Simulation summary

We ran PBE0 on MgAl2O4 spinel in Fd-3m and found that its unit-cell volume is 527.0 Å³ and its number of formula units Z is 8.
When MgLa2Te4 in R-3m is calculated with rev-vdW-DF2, the unit-cell volume (hexagonal axes) is 740.6 Å³ and the number of atoms in the cell is 21.
When Au5InF8 in C2/m is calculated with PBEsol (remark: doubtful: it relaxed to a cell whose proportions differ from the given one's by over 8%), the unit-cell volume is 507.5 Å³ and the number of atoms in the cell is 28.
When TiNbPd8 in Amm2 is calculated with r2SCAN, the unit-cell volume is 301.0 Å³, the number of formula units Z is 2 and the volume per atom is 15.05 Å³.
When Cs2TaBr3ClI2 in Fmm2 is calculated with r2SCAN+SOC, the unit-cell volume is 1378 Å³ and the number of atoms in the cell is 36.
We ran r2SCAN on Zn12Ti23GeO60 in Cm and found that its unit-cell volume (192 atoms) is 2532 Å³ and its volume per atom is 13.19 Å³.
We ran r2SCAN on CaRh3ZnSi in P-6m2 and found that its unit-cell volume is 99.30 Å³, its number of atoms in the cell is 6 and its volume per atom is 16.55 Å³.
We ran r2SCAN on antiperovskite Ti3InN and found that its unit-cell volume is 73.80 Å³, its number of formula units Z is 1 and its volume per atom is 14.76 Å³.
We ran PET-OMat-S (machine-learned potential) on Y3InGa2N6 in Cm and found that its unit-cell volume is 312.3 Å³ and its number of formula units Z is 2.
When CTe2 in Pa-3 is calculated with rev-vdW-DF2, the unit-cell volume (Z = 4) is 415.4 Å³.
We ran r2SCAN on Ca3In in Fm-3m and found that its unit-cell volume is 519.3 Å³ and its number of formula units Z is 4.
We ran r2SCAN on BaPt3Ag2 in P6/mmm and found that its unit-cell volume (6 atoms) is 121.2 Å³.
We ran PBEsol on wurtzite BeS in P63mc and found that its unit-cell volume is 56.69 Å³ and its number of atoms in the cell is 4.
We ran r2SCAN on Mn12SiGe3 in Pm-3m (remark: doubtful: the cells may be in different spin or electronic states, so their differences needn't come from the stated change) and found that its unit-cell volume is 203.3 Å³ and its number of atoms in the cell is 16.
We ran r2SCAN on Ca5Ir2Bi in I4/mcm and found that its unit-cell volume is 885.4 Å³, its number of formula units Z is 4 and its volume per atom is 27.67 Å³.
When Cd2Hg3S3Se2 in R-3m is calculated with PBEsol, the unit-cell volume (hexagonal axes) is 636.0 Å³ and the number of formula units Z is 3.
We ran PBEsol on Zr3Ta3Al2C4 in P3m1 and found that its unit-cell volume is 171.3 Å³, its number of atoms in the cell is 12 and its volume per atom is 14.28 Å³.
When Cs2TlF5 in P4/mmm is calculated with r2SCAN, the unit-cell volume is 195.0 Å³ and the number of atoms in the cell is 8.
When BeSnF4 in P3 is calculated with r2SCAN+rVV10, the unit-cell volume is 86.34 Å³, the number of formula units Z is 1 and the volume per atom is 14.39 Å³.
When spinel MnGa2O4 is calculated with r2SCAN+U, the unit-cell volume (56 atoms) is 604.2 Å³ and the volume per atom is 10.79 Å³.
When MnBi in P63/mmc is calculated with PBEsol, the unit-cell volume is 86.53 Å³ and the number of formula units Z is 2.
When Pd5Si in C2/m is calculated with PBEsol, the unit-cell volume is 170.8 Å³ and the number of formula units Z is 2.
We ran r2SCAN on Zn2HfGeO6 in P21/c and found that its unit-cell volume is 1006 Å³ and its number of formula units Z is 8.
When Cd4Pd2GaAl in P-6m2 is calculated with optB86b-vdW, the unit-cell volume is 147.9 Å³ and the number of formula units Z is 1.